r2SCAN predicts that Nb$_2$Sn [I4/mmm] has an energy above hull (E$_{hull}$) of 16 meV per atom, a cohesive energy (E$_{coh}$) of 5.57 eV per atom, a DOS(E$_F$) of 0.42 per eV per atom, a bare electronic specific heat coefficient γ of 2.97 mJ/(mol K²), a density of 8.81 g/cm3 and a ΔH$_f$ (incl. SOC) of -0.194 eV per atom.